Computed values

| Formula | Space group | Method | Phonon entropy at 298 K calculated with the HSE06 hybrid functional [J/(mol K)] | HSE06 harmonic constant-volume heat capacity CV at 298 K [J/(mol K)] | Upper-to-lower edge frequency ratio of the lowest phonon band gap (HSE06, 1 if no gap) | Highest zone-centre mode wavenumber from HSE06 neglecting LO/TO splitting [cm^-1] | HSE06 most negative phonon frequency (0 if no imaginary modes) [cm^-1] | Lowest ω_opt(Γ) from HSE06 (< 0 if imaginary) [cm^-1] |
|---|---|---|---|---|---|---|---|---|
| calcite-type AlBO3 | R-3c | harmonic phonons in HSE06 (as a correction to r²SCAN's) | 45.5 | 69.0 | 1.03 | 1286 | 0 | 319 |